Calculated properties

Ga3Na8RbP6 in Pnma was studied in HSE06, where its calculated least direct gap equals 1.64 eV and its calculated band gap with spin-orbit coupling equals 1.44 eV.